DFT results

crystal & symmetry & system & method & result \\
\hline
LaPdCd$_2$ & Cmcm & - & r²SCAN & ρλ product along the least favorable axis 41.3 ×10⁻¹⁶ Ω m² \\
(021)-oriented La$_2$Ir$_3$Ge$_5$ surface & Ibam & La$_2$Ir$_3$Ge$_5$-terminated, with La$_2$Ir$_3$Ge$_5$ beneath & r²SCAN & isotropic part of the surface stress tensor (positive for tension) 2.3 N/m \\
CaPdO$_3$ & Cmcm & - & GGA-PBEsol & hole effective mass m$_h$* harmonically averaged over directions 2.124 m_e; Hill shear modulus 77.32 GPa; aggregate Young's modulus Y (VRH) 199.3 GPa; Poisson's ratio (Hill) 0.289; aggregate compressional wave velocity V$_P$ 6.678 km s⁻¹; aggregate shear-wave velocity V$_S$ 3.638 km s⁻¹ \\
PbTe & P6$_3$/mmc & - & r2SCAN+rVV10 shifted to the HSE06 gap & theoretical absorption edge offset above E$_g$ 0.02 eV; direct absorption onset at α = 10 μm⁻¹ 1.91 eV; ideal solar cell efficiency η (thickness L = 0.5 μm, direct absorption) 31.0 % \\
MgB2S4 & I4/m & neutral B vacancy, 56-atom cell & LDA & theoretical largest spacing between adjacent energy levels near the Fermi level 2.241 eV; theoretical energy gap between occupied and unoccupied states 0.000 eV \\
CdGaAsS & R3m & wavelength: 530, thickness: 600, diameter: 10, bias: 0.5, gap: G0W0, bands: semilocal & AMSET (on r2SCAN's bands) & electron mobility (μ$_e$) in the PD 1694.0 cm² V⁻¹ s⁻¹; mobility μ$_p$ of holes in the photodiode material 212.3 cm² V⁻¹ s⁻¹ \\
MoAu5 & P-62m & -1% biaxial strain in the (0001) plane & HSE06 & net magnetic moment μ 0.18 μB per atom \\
Ba$_5$AgGa$_2$ & I4/mcm & - & r²SCAN & ε$_2$ at 3 eV excluding the intraband (Drude) term 5.3; ε$_2$ at 5 eV excluding the intraband (Drude) term 3.8 \\
C$_8$H$_4$Cl$_2$N$_2$ & C2/c & at 4 GPa & LDA & hole effective mass m$_h$* harmonically averaged over directions 1.290 m_e \\
V2FeC2 & Cmc21 & - & r²SCAN & V/N 9.5 Å³/atom \\
AuAsOS & P2$_1$ & O antisite on the S site ($\mathrm{O_{S}}$), site 2a at 0.22 0.2 0.81, in the growth that favours it most & r2SCAN with HSE06 band edges & defect formation enthalpy with the Fermi energy at midgap 1.11 eV \\
Y$_3$RhPt$_2$Zn$_2$In & Amm2 & - & r²SCAN & ΔE$_f$ -0.96 eV per atom \\
Ba$_3$Sc$_2$WO$_9$ & P$\bar{3}$m1 & at 300 K & r²SCAN & lattice thermal conductivity 5.2 W m⁻¹ K⁻¹; lattice contribution to thermal conductivity in the isotopically pure limit 5.2 W m⁻¹ K⁻¹; lattice thermal conductivity including grain-boundary scattering (100 nm grains) 3.8 W m⁻¹ K⁻¹; lattice thermal diffusivity α$_L$ 2.1 mm²/s; constant-volume heat capacity 2.41 MJ/(m³ K); mode-heat-capacity-weighted average anharmonic linewidth as a percentage of frequency 2.0 \\
tetragonal Nb$_3$B$_2$ (110) on a cubic YZn (111) substrate & - & - & r2SCAN+rVV10 & separation work 3.69 J m-2; shortest film–substrate distance 2.21 Å; ΔΦ (Nb$_3$B$_2$ relative to YZn) 0.96 eV \\
(101)-oriented LaIrGe$_3$ surface & I4mm & terminated by half a layer of La, with Ge beneath & r²SCAN & γ$_{avg}$ 1.18 J m-2; isotropic part of the mean tensile surface stress 1.6 N/m \\
tetragonal RuO$_2$ (100) on an orthorhombic SrTa$_2$O$_6$ (100) substrate & - & - & r2SCAN+rVV10 & shortest film–substrate distance 1.96 Å; dipole-induced potential shift at the interface 0.758 eV \\